Simulation summary

formula, symmetry, method, result
C6H16B2Cl4N2, P-1, rVV10, volume of the unit cell 291.1 Å³; number of atoms in the cell 30
Cu4TeSe5, #87, GGA-PBEsol, volume of the unit cell 359.1 Å³; number of formula units Z 2; volume per atom 17.96 Å³